formula; space group; theory; remark; result
CrB-type VB; -; PET-OMAD-S (machine-learned potential); -; "unit cell volume 70.89 Å³; number of formula units Z 4"
monoclinic GaAl₂As₃; Cc, monoclinic; HSE; -; unit cell volume (24 atoms) 550.3 Å³
AlIn2N3; Cmc21; GGA-PBEsol; -; unit cell volume (Z = 4) 325.4 Å³
orthorhombic PbTiO₃; Amm2, orthorhombic; r²SCAN; -; "volume of the unit cell 124.6 Å³; number of atoms in the cell 10; volume per atom 12.46 Å³"
antifluorite K₂O; Fm-3m, cubic; optB88-vdW; -; "unit cell volume 258.4 Å³; number of formula units Z 4"
cubic ZnSnBi₂; Fm-3m, cubic; MACE-MPA-0 (machine-learned potential); -; "conventional cell volume 436.0 Å³; number of atoms in the cell 16"
orthorhombic Ag₂CrO₄; -; r²SCAN; -; "unit cell volume 383.6 Å³; number of atoms in the cell 28"
monoclinic La₄Te₃SeS₃; C2, monoclinic; GGA-PBEsol; -; unit cell volume (Z = 2) 696.9 Å³
L21 Ni₂MnGa; -; rVV10; -; "cell volume V 197.6 Å³; number of atoms in the cell 16"
tetragonal SrPdPb₃; I4mm, tetragonal; PET-OMat-S (machine-learned potential); -; "conventional cell volume (10 atoms) 302.9 Å³; volume per atom 30.29 Å³"
rhombohedral ordered Cd₀.₅Zn₀.₅S; R3m, rhombohedral; r²SCAN; -; cell volume (hexagonal axes, 12 atoms) 268.7 Å³
orthorhombic In₂AlBN₄; Amm2, orthorhombic; HSE; -; "unit cell volume (Z = 2) 182.0 Å³; volume per atom 11.38 Å³"
tetragonal ordered W₀.₅Mo₀.₅Pd₂; P4/mmm, tetragonal; SOGGA; -; cell volume V (6 atoms) 87.29 Å³
FeHfO3; Pnma; r2SCAN+U; -; "unit cell volume (20 atoms) 230.6 Å³; volume per atom 11.53 Å³"
tetragonal ZnInAl; P4mm, tetragonal; SevenNet-0 (machine-learned potential); doubtful: it relaxed to a cell whose proportions differ from the given one's by over 8%; "unit cell volume 62.47 Å³; number of atoms in the cell 3; volume per atom 20.82 Å³"
orthorhombic Cs₄PdBr₂; Cmmm, orthorhombic; r2SCAN+rVV10; -; cell volume (Z = 2) 748.4 Å³
triclinic Li₃SiBO₅; P1, triclinic; r²SCAN; -; cell volume (Z = 1) 86.90 Å³
Li2TaNbO6; C2; SevenNet-0 (machine-learned potential); -; "unit cell volume 249.4 Å³; number of formula units Z 2"
InGa5Sb6; Cm; GGA-PBEsol; -; "unit-cell volume 708.8 Å³; number of formula units Z 2"
orthorhombic Na₅As₂H; Cmc2₁, orthorhombic; r²SCAN; -; "cell volume 750.1 Å³; number of atoms in the cell 32; volume per atom 23.44 Å³"
monoclinic Pt₃Ga₂Si₄; C2/m, monoclinic; r²SCAN; -; "cell volume (18 atoms) 293.2 Å³; volume per atom 16.29 Å³"
rhombohedral BiAlO₃; R3m, rhombohedral; HSE; -; "cell volume (hexagonal axes) 167.7 Å³; number of formula units Z 3; volume per atom 11.18 Å³"
rhombohedral ordered Cd₃P₀.₅As₁.₅; R-3m, rhombohedral; PET-OMAD-S (machine-learned potential); -; unit cell volume (hexagonal axes, 30 atoms) 746.7 Å³
orthorhombic LiPd₂Ag₃; Cmmm, orthorhombic; r2SCAN+rVV10; -; volume of the conventional unit cell (12 atoms) 185.9 Å³
cubic Y₃SbSe₃; Pm-3m, cubic; r²SCAN; -; "unit-cell volume 203.4 Å³; number of atoms in the cell 7"
tetragonal AgIn₂BiTe₂; I-4m2, tetragonal; r²SCAN; -; "volume of the unit cell 427.3 Å³; number of atoms in the cell 12"
rhombohedral SrTiO₃; R3m, rhombohedral; GGA-PBEsol; -; "volume of the conventional unit cell (hexagonal axes) 178.0 Å³; number of atoms in the cell 15"
Zr3TiFe2Al6; R3m; r²SCAN; doubtful; "unit cell volume (hexagonal axes) 595.8 Å³; number of atoms in the cell 36"
orthorhombic CsCdAsS₃; Ama2, orthorhombic; r²SCAN; -; "volume of the conventional unit cell 698.9 Å³; number of atoms in the cell 24"
orthorhombic FrK₃Cl₄; Cmmm, orthorhombic; r²SCAN; -; volume of the conventional unit cell (Z = 2) 559.3 Å³
tetragonal Ba₂AgTl₄Al₃; P-4m2, tetragonal; DFT-LDA; -; volume of the conventional unit cell (Z = 1) 256.9 Å³
trigonal ordered Mg₀.₅Zn₀.₅Te; P3m1, trigonal; DFT-LDA; -; "unit cell volume 475.3 Å³; number of atoms in the cell 16"